Calculated properties

1. BaYF5 in C2/c, (110) surface, ending in F over Ba, from the bulk band edges: hybrid DFT (HSE06) E_vac − E_CBM -0.7 eV
2. kermesite (Sb₂OS₂), (11̄0) facet, S-terminated, with a half-occupied layer of Sb, SbO and S beneath, from the bulk band edges: r2SCAN+rVV10 E_vac − E_CBM 4.4 eV
3. Ag3In(PO4)2 in C2/m, (110) surface, ending in AgO (out of AgPO) over P (out of AgPO) and 2 O, from the bulk band edges: DFT (r2SCAN) E_vac − E_CBM 4.8 eV
4. ordered Sc₀.₅Al₀.₅N (100) surface in Pmc2₁, #26, AlN-terminated, with ScN beneath, from the bulk band edges: hybrid DFT (HSE06) E_vac − E_CBM 2.6 eV
5. AgMgAlF₆ (0001) surface in P3̄1c, #163, terminated by a half-occupied layer of Ag, with 3 F beneath, from the bulk band edges: hybrid DFT (HSE06) E_vac − E_CBM 1.6 eV
6. In₂Ga₄Te₃S₃ in Cm, #8, 2D slab, 2 ML: HSE06+D3(BJ) (remark: doubtful) E_vac − E_CBM 4.3 eV
7. As₂O₃ in P2₁, #4, 2D slab, 2 ML: DFT (LDA) E_vac − E_CBM 2.7 eV
8. MnSiO3 in Pbcn, (110) surface, ending in O over Mn, from the bulk band edges: r2SCAN+U E_vac − E_CBM 3.1 eV
9. C₁₆H₁₂NiO₁₂ (011) surface in P1̄, #2, O-terminated, with H and CH beneath, from the bulk band edges: r2SCAN+rVV10 E_vac − E_CBM 4.8 eV
10. Al₂S₃ (100) surface in C2/m, #12, 7.4 Å thin film: DFT (r2SCAN) E_vac − E_CBM 4.4 eV
11. K₄Ru(NO₂)₆ (0001) surface in R3̄, #148, K-terminated, with 3 O beneath, from the bulk band edges: DFT (r2SCAN) E_vac − E_CBM 1.6 eV
12. Sr₂GaTaO₆ (110) surface in I4/m, #87, O-terminated, with GaTaO₂ beneath, from the bulk band edges: DFT (r2SCAN) E_vac − E_CBM 1.9 eV